1. Ag<sub>2</sub>Zn<sub>3</sub> in Immm, #71: r²SCAN energy above hull 46 meV/atom, cohesive energy 2.03 eV/atom, states at Fermi level 0.27 per eV per atom, unenhanced Sommerfeld coefficient 3.20 mJ/(mol K²), density 8.87 g/cm³
2. Ru<sub>3</sub>Rh<sub>5</sub> in Pmm2, #25: r²SCAN energy above hull 19 meV/atom, cohesive energy 5.75 eV/atom, states at Fermi level 1.12 per eV per atom, unenhanced Sommerfeld coefficient 21.04 mJ/(mol K²), density 12.44 g/cm³
3. Fe<sub>6</sub>CN<sub>2</sub> in P-31m, #162, at 10 GPa: PBEsol+DMFT electronic heat capacity coefficient γ 69.399 mJ/(mol K²)
4. hcp Ag in P6<sub>3</sub>/mmc, #194: r²SCAN electrons part of heat capacity 0.2 J/(mol K)
5. IrNi<sub>5</sub>(10-10) in P-62m, #189, 7.5 Å film: PBEsol+DMFT electronic heat capacity coefficient γ 68.28 mJ/(mol K²)
6. Sc5AlSb2 in I4/mcm: r²SCAN energy above hull 0.0 meV/atom, cohesive energy 4.40 eV/atom, states at Fermi level 0.67 per eV per atom, unenhanced Sommerfeld coefficient 12.56 mJ/(mol K²), density 4.62 g/cm³, formation energy with spin-orbit coupling -0.796 eV/atom
7. SnSi2S6 in C2/c: r²SCAN isochoric heat capacity (50 K) 52.2 J/(mol K), isochoric heat capacity (100 K) 102.6 J/(mol K), isochoric heat capacity (200 K) 162.0 J/(mol K), isochoric heat capacity (298 K) 189.9 J/(mol K), isochoric heat capacity (600 K) 214.2 J/(mol K), isochoric heat capacity (1000 K) 220.5 J/(mol K)
8. Ca<sub>5</sub>Ge<sub>3</sub>H in I4/mcm, #140: r²SCAN vibrational entropy (50 K) 28.8 J/(mol K), vibrational entropy (100 K) 100.8 J/(mol K), vibrational entropy (200 K) 215.1 J/(mol K), vibrational entropy (298 K) 291.6 J/(mol K), vibrational entropy (600 K) 436.5 J/(mol K), vibrational entropy (1000 K) 548.1 J/(mol K)
9. Sn<sub>3</sub>CuNi<sub>2</sub> in R-3c, #167, on the lattice of Sn3CuAg2: PBEsol+DMFT electronic heat capacity coefficient γ 14.214 mJ/(mol K²)
10. triclinic Ti₂Ni₂NdLa₃O₁₂ in P-1: a learned potential, harmonic, on a structure that the potential relaxed and DFT didn't ratio of the lowest phonon gap's upper edge to its lower (1 if there is no gap) by a learned potential 1, zero-point energy by a learned potential 60.8 meV per atom, vibrational entropy at 298 K by a learned potential 418 J/(mol K)
11. Zr<sub>3</sub>PtN in Cmcm, #63: r²SCAN energy above hull 0.0 meV/atom, cohesive energy 6.87 eV/atom, states at Fermi level 0.48 per eV per atom, unenhanced Sommerfeld coefficient 5.65 mJ/(mol K²), density 9.36 g/cm³, formation energy with spin-orbit coupling -1.358 eV/atom
12. spinel Co<sub>3</sub>S<sub>4</sub>: r²SCAN isochoric heat capacity (50 K) 15.4 J/(mol K), isochoric heat capacity (100 K) 61.6 J/(mol K), isochoric heat capacity (200 K) 126.0 J/(mol K), isochoric heat capacity (298 K) 149.8 J/(mol K), isochoric heat capacity (600 K) 168.0 J/(mol K), isochoric heat capacity (1000 K) 172.2 J/(mol K)
13. MgTe in P42/mnm: r²SCAN+rVV10 isochoric heat capacity (50 K) 19.2 J/(mol K), isochoric heat capacity (100 K) 32.4 J/(mol K), isochoric heat capacity (200 K) 43.6 J/(mol K), isochoric heat capacity (298 K) 46.8 J/(mol K), isochoric heat capacity (600 K) 49.0 J/(mol K), isochoric heat capacity (1000 K) 49.6 J/(mol K)
14. ScZr<sub>3</sub>Fe in Pnma, #62: r²SCAN energy above hull 132 meV/atom, cohesive energy 5.10 eV/atom, states at Fermi level 0.89 per eV per atom, unenhanced Sommerfeld coefficient 10.45 mJ/(mol K²), density 5.82 g/cm³
15. CaIn3Pd4 in Im-3m: r²SCAN mean linear thermal expansion coefficient at 300 K 19.98 10⁻⁶/K, mean Grüneisen parameter at 300 K 2.980, heat capacity at constant pressure at 300 K 206.32 J/(mol K), entropy at 298.15 K 348.80 J/(mol K)
16. Y<sub>2</sub>Ti<sub>2</sub>O<sub>5</sub>Te<sub>2</sub> in I4/mmm, #139: r²SCAN+rVV10 isochoric heat capacity (50 K) 51 J/(mol K), isochoric heat capacity (100 K) 118 J/(mol K), isochoric heat capacity (200 K) 195 J/(mol K), isochoric heat capacity (298 K) 230 J/(mol K), isochoric heat capacity (600 K) 261 J/(mol K), isochoric heat capacity (1000 K) 270 J/(mol K)
17. Sr3Ce2UN6 in C2/m: r²SCAN energy above hull 0.0 meV/atom, cohesive energy 5.41 eV/atom, states at Fermi level 0.66 per eV per atom, unenhanced Sommerfeld coefficient 18.5 mJ/(mol K²), density 7.03 g/cm³, formation energy with spin-orbit coupling -1.467 eV/atom
18. CaNi4SiP2 in P4/mmm: PBEsol+DMFT electronic heat capacity coefficient γ 11.544 mJ/(mol K²)
19. LaY<sub>2</sub>MgN in P4/mmm, #123: r²SCAN energy above hull 73 meV/atom, cohesive energy 4.50 eV/atom, states at Fermi level 0.74 per eV per atom, unenhanced Sommerfeld coefficient 8.75 mJ/(mol K²), density 4.76 g/cm³
20. Ti4GaGeN2 in P-6m2: r²SCAN energy above hull 28 meV/atom, cohesive energy 5.69 eV/atom, states at Fermi level 0.45 per eV per atom, unenhanced Sommerfeld coefficient 8.40 mJ/(mol K²), density 5.86 g/cm³
21. Sr5Si3F in I4/mcm: r²SCAN energy above hull 7 meV/atom, cohesive energy 3.76 eV/atom, states at Fermi level 0.43 per eV per atom, unenhanced Sommerfeld coefficient 9.18 mJ/(mol K²), density 3.51 g/cm³
22. LiPu<sub>2</sub>Br<sub>6</sub> in P-31m, #162: r²SCAN+rVV10 energy above hull 37 meV/atom, cohesive energy 3.84 eV/atom, states at Fermi level 0.80 per eV per atom, unenhanced Sommerfeld coefficient 17.01 mJ/(mol K²), density 5.61 g/cm³, formation energy with spin-orbit coupling -1.805 eV/atom
23. Mg<sub>3</sub>Ca in Fm-3m, #225: r²SCAN lowest optical phonon at the zone centre (negative if imaginary) 169.8 cm⁻¹, mean linear thermal expansion coefficient at 300 K 23.00 10⁻⁶/K, mean Grüneisen parameter at 300 K 1.459, heat capacity at constant pressure at 300 K 98.56 J/(mol K), entropy at 298.15 K 135.08 J/(mol K)
24. Ni<sub>2</sub>PdSn<sub>2</sub> in P3m1, #156: PBEsol+DMFT electronic heat capacity coefficient γ 6.270 mJ/(mol K²)
25. Na3HgF7 in P1: r²SCAN, harmonic ratio of the lowest phonon gap's upper edge to its lower (1 if there is no gap) by r2SCAN 1.03, zero-point energy by r2SCAN 39.5 meV per atom, vibrational entropy at 298 K by r2SCAN 341 J/(mol K), harmonic heat capacity per volume at 298 K by r2SCAN 2.168 MJ/(m³·K)
26. BaAgS<sub>5</sub> in C2/c, #15: r²SCAN+rVV10 energy above hull 113 meV/atom, cohesive energy 3.65 eV/atom, states at Fermi level 0.15 per eV per atom, unenhanced Sommerfeld coefficient 2.45 mJ/(mol K²), density 3.98 g/cm³
27. MgZr<sub>6</sub>Te<sub>2</sub> in P-62m, #189: r²SCAN energy above hull 87 meV/atom, cohesive energy 4.91 eV/atom, states at Fermi level 0.41 per eV per atom, unenhanced Sommerfeld coefficient 8.64 mJ/(mol K²), density 6.75 g/cm³, formation energy with spin-orbit coupling -0.422 eV/atom
28. Th<sub>2</sub>CuAuAl<sub>6</sub> in P4mm, #99: r²SCAN energy above hull 2 meV/atom, cohesive energy 4.62 eV/atom, states at Fermi level 0.40 per eV per atom, unenhanced Sommerfeld coefficient 9.5 mJ/(mol K²), density 7.55 g/cm³, formation energy with spin-orbit coupling -0.558 eV/atom
29. Sr<sub>2</sub>LaAu<sub>3</sub> in Cmmm, #65: r²SCAN energy above hull 44 meV/atom, cohesive energy 3.77 eV/atom, states at Fermi level 0.69 per eV per atom, unenhanced Sommerfeld coefficient 9.72 mJ/(mol K²), density 9.12 g/cm³, formation energy with spin-orbit coupling -0.811 eV/atom
30. Mg2Y in I4/mmm: PET-OMAD-S (machine-learned potential) (remark: doubtful: it relaxed to a cell whose proportions differ from the given one's by over 8%) lowest optical phonon at the zone centre (negative if imaginary) 151.6 cm⁻¹, mean linear thermal expansion coefficient at 300 K 21.07 10⁻⁶/K, mean Grüneisen parameter at 300 K 1.500, heat capacity at constant pressure at 300 K 73.38 J/(mol K), entropy at 298.15 K 107.52 J/(mol K)
31. Dy(OH)<sub>2</sub>Cl in P2<sub>1</sub>/m, #11: r²SCAN+rVV10 vibrational entropy (50 K) 9.0 J/(mol K), vibrational entropy (100 K) 30.0 J/(mol K), vibrational entropy (200 K) 72.6 J/(mol K), vibrational entropy (298 K) 108.6 J/(mol K), vibrational entropy (600 K) 187.2 J/(mol K), vibrational entropy (1000 K) 252.0 J/(mol K)
32. Y<sub>6</sub>PN<sub>2</sub>S<sub>2</sub> in C2/m, #12: r²SCAN energy above hull 82 meV/atom, cohesive energy 5.79 eV/atom, states at Fermi level 0.38 per eV per atom, unenhanced Sommerfeld coefficient 9.8 mJ/(mol K²), density 4.92 g/cm³